First-principles data

r²SCAN gives Zn2PN3 (space group Cmc21) (-2% biaxial strain in the (010) plane) a longest distance from N to its first shell of neighbours of 1.700 Å and a strain normal to the (010) plane of 1.560 %.
r²SCAN predicts that monoclinic InB₃NP₃ (space group Pm, No. 6) (at 3 GPa) has a longest distance from N to its first shell of neighbours of 1.508 Å and a change in volume of -2.950 %.